First-principles data

Within r2SCAN+U, NiAu2ScO6 (C2/c) is found to have a Fermi-level DOS projected onto Ni 3d orbitals (per eV per Ni atom) of 0.28, a Fermi-level DOS projected onto Au 5d orbitals (per eV per Au atom) of 0.23, a Fermi-level DOS projected onto Sc 3d orbitals (per eV per Sc atom) of 0.022 and a Fermi-level DOS projected onto O 2p orbitals (per eV per O atom) of 0.34.

Ca4MgSn3 (I4/mcm) was studied in DFT-r2SCAN, where its Fermi-level DOS projected onto Ca 3d orbitals (per eV per Ca atom) equals 0.55, its Fermi-level DOS projected onto Sn 5s orbitals (per eV per Sn atom) equals 0.006 and its Fermi-level DOS projected onto Sn 5p orbitals (per eV per Sn atom) equals 1.40.

Within DFT-r2SCAN, LaNiPt (P-6m2) is found to have a Fermi-level DOS projected onto La 5d orbitals (per eV per La atom) of 0.53, a Fermi-level DOS projected onto La 4f orbitals (per eV per La atom) of 0.037, a Fermi-level DOS projected onto Ni 3d orbitals (per eV per Ni atom) of 0.36 and a Fermi-level DOS projected onto Pt 5d orbitals (per eV per Pt atom) of 0.17.

Within DFT-r2SCAN, Ca2MgIn (Cmcm) is found to have a Fermi-level DOS projected onto Ca 3d orbitals (per eV per Ca atom) of 0.56, a Fermi-level DOS projected onto In 5s orbitals (per eV per In atom) of 0.019 and a Fermi-level DOS projected onto In 5p orbitals (per eV per In atom) of 0.36.

LaYNi2P2 (P-3m1) was studied in DFT-r2SCAN, where its Fermi-level DOS projected onto La 5d orbitals (per eV per La atom) equals 0.83, its Fermi-level DOS projected onto La 4f orbitals (per eV per La atom) equals 0.053, its Fermi-level DOS projected onto Y 4d orbitals (per eV per Y atom) equals 0.44, its Fermi-level DOS projected onto Ni 3d orbitals (per eV per Ni atom) equals 0.38 and its Fermi-level DOS projected onto P 3p orbitals (per eV per P atom) equals 0.18.

Li8PbSn2 (R-3m) was studied in DFT-r2SCAN, where its Fermi-level DOS projected onto Pb 6s orbitals (per eV per Pb atom) equals 0.015, its Fermi-level DOS projected onto Pb 6p orbitals (per eV per Pb atom) equals 0.68, its Fermi-level DOS projected onto Sn 5s orbitals (per eV per Sn atom) equals 0.015 and its Fermi-level DOS projected onto Sn 5p orbitals (per eV per Sn atom) equals 0.48.

TiFe6Sn6 (P6/mmm) was studied in DFT-r2SCAN, where its Fermi-level DOS projected onto Ti 3d orbitals (per eV per Ti atom) equals 0.87, its Fermi-level DOS projected onto Fe 3d orbitals (per eV per Fe atom) equals 0.18, its Fermi-level DOS projected onto Sn 5s orbitals (per eV per Sn atom) equals 0.017 and its Fermi-level DOS projected onto Sn 5p orbitals (per eV per Sn atom) equals 0.061.

Na3NpSn2Te6 (C2/m) was studied in r2SCAN+rVV10, where its Fermi-level DOS projected onto Np 6d orbitals (per eV per Np atom) equals 0.18, its Fermi-level DOS projected onto Np 5f orbitals (per eV per Np atom) equals 0.55, its Fermi-level DOS projected onto Sn 5s orbitals (per eV per Sn atom) equals 0.41, its Fermi-level DOS projected onto Sn 5p orbitals (per eV per Sn atom) equals 0.035, its Fermi-level DOS projected onto Te 5s orbitals (per eV per Te atom) equals 0.005 and its Fermi-level DOS projected onto Te 5p orbitals (per eV per Te atom) equals 0.36.

Within DFT-r2SCAN, YFe2B6 (Immm) is found to have a Fermi-level DOS projected onto Y 4d orbitals (per eV per Y atom) of 0.11, a Fermi-level DOS projected onto Fe 3d orbitals (per eV per Fe atom) of 0.64 and a Fermi-level DOS projected onto B 2p orbitals (per eV per B atom) of 0.097.

Within DFT-r2SCAN, AuIr5S8 (F-43m) is found to have a Fermi-level DOS projected onto Au 5d orbitals (per eV per Au atom) of 0.23, a Fermi-level DOS projected onto Ir 5d orbitals (per eV per Ir atom) of 0.47 and a Fermi-level DOS projected onto S 3p orbitals (per eV per S atom) of 0.32.

Within DFT-r2SCAN, NiCuZn (I4mm) is found to have a Fermi-level DOS projected onto Ni 3d orbitals (per eV per Ni atom) of 0.51, a Fermi-level DOS projected onto Cu 3d orbitals (per eV per Cu atom) of 0.10 and a Fermi-level DOS projected onto Zn 3d orbitals (per eV per Zn atom) of 0.010.

Nb2PtSe2S4 (C2/m) was studied in r2SCAN+rVV10, where its Fermi-level DOS projected onto Pt 5d orbitals (per eV per Pt atom) equals 0.14, its Fermi-level DOS projected onto Nb 4d orbitals (per eV per Nb atom) equals 0.29, its Fermi-level DOS projected onto Se 4p orbitals (per eV per Se atom) equals 0.11 and its Fermi-level DOS projected onto S 3p orbitals (per eV per S atom) equals 0.062.

Ca5(O2)(PO4)3 (P6_3/m) was studied in DFT-r2SCAN, where its Fermi-level DOS projected onto Ca 3d orbitals (per eV per Ca atom) equals 0.011, its Fermi-level DOS projected onto P 3p orbitals (per eV per P atom) equals 0.00 and its Fermi-level DOS projected onto O 2p orbitals (per eV per O atom) equals 0.075.

Within DFT-r2SCAN, CeCu2Al5 (Immm) is found to have a Fermi-level DOS projected onto Ce 5d orbitals (per eV per Ce atom) of 0.51, a Fermi-level DOS projected onto Ce 4f orbitals (per eV per Ce atom) of 0.54, a Fermi-level DOS projected onto Cu 3d orbitals (per eV per Cu atom) of 0.068 and a Fermi-level DOS projected onto Al 3p orbitals (per eV per Al atom) of 0.18.

Within DFT-r2SCAN, HfTi2Ta (P4/mmm) is found to have a Fermi-level DOS projected onto Hf 5d orbitals (per eV per Hf atom) of 0.66, a Fermi-level DOS projected onto Ti 3d orbitals (per eV per Ti atom) of 0.84 and a Fermi-level DOS projected onto Ta 5d orbitals (per eV per Ta atom) of 0.40.

Within DFT-r2SCAN, Lu3Ir3Ga8 (Immm) is found to have a Fermi-level DOS projected onto Lu 5d orbitals (per eV per Lu atom) of 0.50, a Fermi-level DOS projected onto Lu 4f orbitals (per eV per Lu atom) of 0.003, a Fermi-level DOS projected onto Ir 5d orbitals (per eV per Ir atom) of 0.47, a Fermi-level DOS projected onto Ga 4s orbitals (per eV per Ga atom) of 0.030 and a Fermi-level DOS projected onto Ga 4p orbitals (per eV per Ga atom) of 0.28.

CaNi2Al3 (Cmcm) was studied in DFT-r2SCAN, where its Fermi-level DOS projected onto Ca 3d orbitals (per eV per Ca atom) equals 0.45, its Fermi-level DOS projected onto Ni 3d orbitals (per eV per Ni atom) equals 0.41 and its Fermi-level DOS projected onto Al 3p orbitals (per eV per Al atom) equals 0.33.

ScZn2 (P-62m) was studied in DFT-r2SCAN, where its Fermi-level DOS projected onto Sc 3d orbitals (per eV per Sc atom) equals 0.80 and its Fermi-level DOS projected onto Zn 3d orbitals (per eV per Zn atom) equals 0.008.

Within DFT-r2SCAN, Hf4ZrCu (P4/mmm) is found to have a Fermi-level DOS projected onto Hf 5d orbitals (per eV per Hf atom) of 0.75, a Fermi-level DOS projected onto Zr 4d orbitals (per eV per Zr atom) of 1.39 and a Fermi-level DOS projected onto Cu 3d orbitals (per eV per Cu atom) of 0.088.

Within DFT-r2SCAN, CuZn7 (Fm-3m) is found to have a Fermi-level DOS projected onto Cu 3d orbitals (per eV per Cu atom) of 0.11 and a Fermi-level DOS projected onto Zn 3d orbitals (per eV per Zn atom) of 0.011.

Within DFT-r2SCAN, Sr2ScSnO6 (Fm-3m) is found to have a Fermi-level DOS projected onto Sr 4d orbitals (per eV per Sr atom) of 0.038, a Fermi-level DOS projected onto Sc 3d orbitals (per eV per Sc atom) of 0.014, a Fermi-level DOS projected onto Sn 5s orbitals (per eV per Sn atom) of 0.00, a Fermi-level DOS projected onto Sn 5p orbitals (per eV per Sn atom) of 0.010 and a Fermi-level DOS projected onto O 2p orbitals (per eV per O atom) of 0.69.

Within DFT-r2SCAN, ZrNb5 (Cmmm) is found to have a Fermi-level DOS projected onto Zr 4d orbitals (per eV per Zr atom) of 1.37 and a Fermi-level DOS projected onto Nb 4d orbitals (per eV per Nb atom) of 1.27.

RuRhCuGe (F-43m) was studied in DFT-r2SCAN, where its Fermi-level DOS projected onto Ru 4d orbitals (per eV per Ru atom) equals 1.92, its Fermi-level DOS projected onto Rh 4d orbitals (per eV per Rh atom) equals 0.96, its Fermi-level DOS projected onto Cu 3d orbitals (per eV per Cu atom) equals 0.69, its Fermi-level DOS projected onto Ge 4s orbitals (per eV per Ge atom) equals 0.031 and its Fermi-level DOS projected onto Ge 4p orbitals (per eV per Ge atom) equals 0.12.

Within r2SCAN+rVV10, Ac2Ga2S (R-3m) is found to have a Fermi-level DOS projected onto Ac 6d orbitals (per eV per Ac atom) of 0.58, a Fermi-level DOS projected onto Ac 5f orbitals (per eV per Ac atom) of 0.078, a Fermi-level DOS projected onto Ga 4s orbitals (per eV per Ga atom) of 0.007, a Fermi-level DOS projected onto Ga 4p orbitals (per eV per Ga atom) of 0.15 and a Fermi-level DOS projected onto S 3p orbitals (per eV per S atom) of 0.080.

Within r2SCAN+rVV10, Tl2InSe3 (C2/c) is found to have a Fermi-level DOS projected onto Tl 6s orbitals (per eV per Tl atom) of 0.25, a Fermi-level DOS projected onto Tl 6p orbitals (per eV per Tl atom) of 0.063, a Fermi-level DOS projected onto In 5s orbitals (per eV per In atom) of 0.022, a Fermi-level DOS projected onto In 5p orbitals (per eV per In atom) of 0.045 and a Fermi-level DOS projected onto Se 4p orbitals (per eV per Se atom) of 0.37.

YCoC2 (Cc) was studied in DFT-r2SCAN, where its Fermi-level DOS projected onto Y 4d orbitals (per eV per Y atom) equals 0.17, its Fermi-level DOS projected onto Co 3d orbitals (per eV per Co atom) equals 0.40 and its Fermi-level DOS projected onto C 2p orbitals (per eV per C atom) equals 0.074.

Within DFT-r2SCAN, FeNi12Zn3 (P4/mmm) is found to have a Fermi-level DOS projected onto Fe 3d orbitals (per eV per Fe atom) of 0.38, a Fermi-level DOS projected onto Ni 3d orbitals (per eV per Ni atom) of 0.64 and a Fermi-level DOS projected onto Zn 3d orbitals (per eV per Zn atom) of 0.027.

Within DFT-r2SCAN, HfNbAl2 (P4/mmm) is found to have a Fermi-level DOS projected onto Hf 5d orbitals (per eV per Hf atom) of 0.64, a Fermi-level DOS projected onto Nb 4d orbitals (per eV per Nb atom) of 0.79 and a Fermi-level DOS projected onto Al 3p orbitals (per eV per Al atom) of 0.17.

Within DFT-r2SCAN, cobalt distannide (C2/m) is found to have a Fermi-level DOS projected onto Co 3d orbitals (per eV per Co atom) of 1.07, a Fermi-level DOS projected onto Sn 5s orbitals (per eV per Sn atom) of 0.058 and a Fermi-level DOS projected onto Sn 5p orbitals (per eV per Sn atom) of 0.27.

Ag5MnSe5 (C2/m) was studied in DFT-r2SCAN, where its Fermi-level DOS projected onto Ag 4d orbitals (per eV per Ag atom) equals 0.15, its Fermi-level DOS projected onto Mn 3d orbitals (per eV per Mn atom) equals 0.25 and its Fermi-level DOS projected onto Se 4p orbitals (per eV per Se atom) equals 0.54.

La3PdGe3 (C2/m) was studied in DFT-r2SCAN, where its Fermi-level DOS projected onto La 5d orbitals (per eV per La atom) equals 0.44, its Fermi-level DOS projected onto La 4f orbitals (per eV per La atom) equals 0.042, its Fermi-level DOS projected onto Pd 4d orbitals (per eV per Pd atom) equals 0.11, its Fermi-level DOS projected onto Ge 4s orbitals (per eV per Ge atom) equals 0.013 and its Fermi-level DOS projected onto Ge 4p orbitals (per eV per Ge atom) equals 0.15.

Within DFT-r2SCAN, Ca3U2PuN6 (C2/m) is found to have a Fermi-level DOS projected onto Ca 3d orbitals (per eV per Ca atom) of 0.14, a Fermi-level DOS projected onto U 6d orbitals (per eV per U atom) of 0.16, a Fermi-level DOS projected onto U 5f orbitals (per eV per U atom) of 1.13, a Fermi-level DOS projected onto Pu 6d orbitals (per eV per Pu atom) of 0.19, a Fermi-level DOS projected onto Pu 5f orbitals (per eV per Pu atom) of 0.98 and a Fermi-level DOS projected onto N 2p orbitals (per eV per N atom) of 0.017.